Simulation summary

According to r2SCAN+D3(BJ), rock-salt SrS (Fm-3m, cubic) has a cell volume of 217.6 Å³ and a number of atoms in the cell of 8.
According to DFT (PBE), tetragonal BaScSb (I4/mmm, tetragonal) has a cell volume (Z = 4) of 399.7 Å³.
According to r2SCAN meta-GGA, orthorhombic TiMo5Co4Si6 (Amm2, orthorhombic) has a cell volume of 413.6 Å³ and a number of formula units Z of 2.
At the EAM (force field) level, FeNi3Ag (Cmcm) shows a cell volume (20 atoms) of 252.5 Å³ and a volume per atom of 12.63 Å³.
At the r2SCAN meta-GGA level, orthorhombic SnSi5 (Amm2, orthorhombic) shows a cell volume (24 atoms) of 534.4 Å³.
At the r2SCAN+rVV10 level, rhombohedral TmInN2 (R-3m, rhombohedral) shows a cell volume (hexagonal axes, 12 atoms) of 156.4 Å³ and a volume per atom of 13.03 Å³.
At the r2SCAN meta-GGA level, tetragonal Si2CGe (I-42d, tetragonal) shows a cell volume of 238.3 Å³ and a number of atoms in the cell of 16.
At the DFT (PBEsol) level, La2Mg7Cd (C222) shows a cell volume (20 atoms) of 526.4 Å³.